BaSiF6 in Fm-3m, (110) surface, 15.1 Å film
functional: PBEsol
E_vac − E_CBM: 2.14 eV

tin(IV) pyrophosphate in P-1, #2, (1-10) surface plane, O termination above O and PO, from the bulk band edges
functional: r2SCAN
E_vac − E_CBM: 4.49 eV

GaIrS in Pmn2_1, #31, (110) surface plane, GaS termination above Ir, from the bulk band edges
functional: HSE06
E_vac − E_CBM: 4.09 eV

CuP15 in P-1, (001) surface, ending in P over 2 P, from the bulk band edges
functional: HSE06
E_vac − E_CBM: 3.81 eV

In2TeSe in Cm, #8, ultrathin sheet, 4 ML
functional: MGGAC
remark: doubtful
E_vac − E_CBM: 3.98 eV

Ag2InBS4 in I-4, #82, (110) surface plane, S termination above AgIn, from the bulk band edges
functional: r2SCAN
E_vac − E_CBM: 4.32 eV

CsMgH3 in R-3m, #166, (01-12) surface plane, a half-occupied layer of H termination above Cs, from the bulk band edges
functional: r2SCAN
E_vac − E_CBM: 1.03 eV

Li4Ca2MgSi2N6 in C2/m, #12, (11-1) surface plane, Li termination above LiCaN, from the bulk band edges
functional: HSE06
E_vac − E_CBM: -0.32 eV

Zn(TFSI)2 in P2_1/c, #14, (100) surface plane, F termination above F, from the bulk band edges
functional: r2SCAN+rVV10
E_vac − E_CBM: 2.10 eV

LaBrI2 in P2_1/m, #11, (010) surface plane, 11.4 Å thick layer
functional: PBEsol
E_vac − E_CBM: 3.57 eV

Fe2O2(TeO3) in P2_1/c, #14, (100) surface plane, O termination above Te, from the bulk band edges
functional: HSE06
E_vac − E_CBM: 3.45 eV

BaCaO2 in Pnma, #62, (102) surface plane, Ba termination above O, Ba and O, from the bulk band edges
functional: r2SCAN
E_vac − E_CBM: 0.17 eV